Simulation summary

Cu2YO4 (#88)
functional: PBEsol
conventional cell volume: 300.2 Å³
number of atoms in the cell: 28
volume per atom: 10.72 Å³

Pd7Mo (#139)
functional: PBEsol
conventional cell volume (Z = 2): 233.0 Å³
volume per atom: 14.56 Å³

MoTi7 (#123)
functional: r2SCAN+SOC
conventional cell volume (Z = 1): 136.3 Å³

Cr2GeO6 (#62)
functional: r2SCAN
conventional cell volume (36 atoms): 376.9 Å³

Cu2PbSrO4 (#44)
functional: r2SCAN
conventional cell volume (16 atoms): 216.3 Å³

Rh2Mg3Sc3 (#189)
functional: r2SCAN
conventional cell volume (Z = 1): 158.2 Å³
volume per atom: 19.77 Å³

Sn2N2S (#71)
functional: SevenNet-l3i5 (machine-learned potential)
conventional cell volume: 175.0 Å³
number of formula units Z: 2

polydymite (Ni3S4)
functional: AM05
conventional cell volume: 805.3 Å³
number of atoms in the cell: 56

Zn2CaSr3 (#123)
functional: r2SCAN+SOC
conventional cell volume: 214.3 Å³
number of atoms in the cell: 6

ZnHgAg2Cs2As2 (#12)
functional: r2SCAN+rVV10
conventional cell volume: 515.7 Å³
number of formula units Z: 2

WC-type VN
functional: r2SCAN
conventional cell volume: 16.98 Å³
number of atoms in the cell: 2

CsGeBr3 (Cmc21)
functional: HSE06+D3
conventional cell volume: 682.6 Å³
number of formula units Z: 4

Rh2PdSb (I4/mmm)
functional: r2SCAN
conventional cell volume (Z = 2): 123.5 Å³

Rb2YScS4 (P2/m)
functional: vdW-DF2
conventional cell volume (8 atoms): 218.4 Å³

Al3InO6 (#8)
functional: LDA
conventional cell volume: 205.5 Å³
number of atoms in the cell: 20

Mo2VNb (#123)
functional: HSE06
conventional cell volume: 61.19 Å³
number of formula units Z: 1
volume per atom: 15.30 Å³

YO4N (#54)
functional: r2SCAN+rVV10
conventional cell volume (24 atoms): 272.9 Å³
volume per atom: 11.37 Å³

K2N2O5 (#1)
functional: r2SCAN+rVV10
conventional cell volume: 138.0 Å³
number of atoms in the cell: 9
volume per atom: 15.33 Å³

In3Au4Sb (#25)
functional: HSE06
remark: doubtful: it relaxed to a cell whose proportions differ from the given one's by over 8%
conventional cell volume: 171.3 Å³
number of formula units Z: 1
volume per atom: 21.42 Å³

PbVO5SeF (#61)
functional: BEEF-vdW
conventional cell volume: 1130 Å³
number of atoms in the cell: 72

SnGe7Se8 (#8)
functional: r2SCAN+rVV10
conventional cell volume: 774.1 Å³
number of formula units Z: 2
volume per atom: 24.19 Å³

Mn3O4 (I41/amd)
functional: r2SCANh
conventional cell volume: 311.4 Å³
number of atoms in the cell: 28

Ga2Te2S (Cc)
functional: r2SCAN+rVV10
conventional cell volume: 570.6 Å³
number of atoms in the cell: 20

AlZr2Sc (#123)
functional: BEEF-vdW
conventional cell volume (Z = 1): 86.15 Å³

Al2Ca2SrAs4 (#12)
functional: HISS
conventional cell volume (Z = 2): 477.1 Å³

BeNaSb (#187)
functional: r2SCAN
conventional cell volume (3 atoms): 71.15 Å³

Ge2As2Te5 (P-3m1)
functional: r2SCAN+rVV10
conventional cell volume (9 atoms): 245.7 Å³

Ti (#225)
functional: LDA
conventional cell volume: 64.45 Å³
number of atoms in the cell: 4
volume per atom: 16.11 Å³

AlMgZr2 (#47)
functional: SCAN
conventional cell volume (4 atoms): 81.95 Å³
volume per atom: 20.49 Å³

Sc2Te3 (R-3c)
functional: optB86b-vdW
conventional cell volume (hexagonal axes, Z = 6): 895.5 Å³

rock-salt PbSe (Fm-3m)
functional: LDA
conventional cell volume: 219.4 Å³
number of formula units Z: 4
volume per atom: 27.42 Å³

L12 Co3Ta
functional: PBEsol
conventional cell volume (4 atoms): 46.23 Å³